Simulation summary

When lithium tetramolybdate (P-1, no. 2) is calculated with DFT (r2SCAN), the electron effective mass is 5.40 m_e.

We ran DFT (r2SCAN) on B₂BeC₂ (Pmmn, no. 59) and found that its r2SCAN-BTE κ_l ∥ a at 300 K is 164.16 W m⁻¹ K⁻¹, its κ_ph(300 K) parallel to b from the Peierls–Boltzmann equation at the r²SCAN level is 42.71 W m⁻¹ K⁻¹, its phonon thermal conductivity along the c axis at 300 K from r2SCAN Boltzmann transport calculations is 159.64 W m⁻¹ K⁻¹, its thermal-conductivity-weighted median phonon mean free path at 300 K from r2SCAN BTE calculations is 175.3 nm, its average LTC at 300 K excluding isotope scattering, from r2SCAN Boltzmann transport calculations is 130.45 W m⁻¹ K⁻¹ and its 4-phonon to total scattering rate ratio for heat-carrying modes (phonon BTE, r2SCAN, 300 K) is 4.0 %.

When AgCaLaSeTe₂ (Cmcm, no. 63) (at T = 300 K) is calculated with r2SCAN+rVV10, the cubic anharmonicity of the forces at classical thermal amplitudes as a percentage of the harmonic term is 22, the four-phonon percentage of the total scattering rate of heat-carrying phonons is 15 and the wave-like tunneling share of κ_L in percent is 17.

We ran DFT (r2SCAN) on ordered Hg₀.₂₅Zn₀.₇₅S₀.₅Se₀.₅ (R3m, no. 160) and found that its electron effective mass is 0.11 m_e.

When Al₄Au₈Y (I4/mmm, no. 139) is calculated with DFT (r2SCAN), the stiffness coefficient c11 is 190 GPa, the stiffness coefficient c12 is 95.1 GPa, the stiffness coefficient c13 is 81.3 GPa, the stiffness coefficient c33 is 159 GPa, the stiffness coefficient c44 is 19.4 GPa and the stiffness coefficient c66 is 42.0 GPa.

When CrNp₃Rb₃Se₈ (R-3m, no. 166) is calculated with r2SCAN+rVV10, the normalized first moment of the occupied Np 5f projected density of states about E_F is -0.95 eV, the 4p orbital population per Se atom (occupied states) is 4.7 and the normalized first moment of the occupied Se 4p projected density of states about E_F is -2.72 eV.

When Fe5Co6Ge (Immm) is calculated with hybrid DFT (HSE06), the theoretical single-spin-channel band gap is 0.65 eV.

We ran r2SCAN with HSE06 band edges on interstitial Mo in monoclinic ZrO2 (P21/c) (in the growth that favours it most) (remark: further charges may be stable) and found that its formation energy at the VBM for charge state 0 is 5.49 eV.

When the Mössbauer signal from 237Np nuclei in HgNpO₆Pb₂ (R3, no. 146) is calculated with DFT (r2SCAN), the Np Mössbauer isomer shift with respect to NpAl₂ is -60 mm/s.

When HfBr2Cl6 (C2/c) is calculated with r2SCAN+rVV10, the main component V_zz of the EFG tensor at Hf is 11.8 ×10²¹ V/m², the quadrupole asymmetry parameter for hafnium is 0.97, the magnitude of the Hf quadrupole coupling constant is 965 MHz, the highest ν_NQR(Hf) is 186 MHz, the main component V_zz of the EFG tensor at Br is 131 ×10²¹ V/m² and the quadrupole asymmetry parameter for bromine is 0.01.

When S on the Se site in Ba₄BiSe₂ (I4₁/amd, no. 141) (on 1 of 8 sublattice sites) is calculated with PET-OMAD-S (machine-learned potential), the substitution energy E_sub is -0.1 eV.

When PtV (P4/mmm, no. 123) is calculated with DFT (PBEsol), the elastic tensor component C13 is 167.1 GPa, the elastic tensor component C33 is 459.1 GPa, the elastic tensor component C44 is 181.5 GPa, the Poisson's ratio (Voigt–Reuss–Hill average) is 0.255, the polycrystalline longitudinal sound velocity is 5.707 km/s and the polycrystalline shear wave velocity is 3.271 km/s.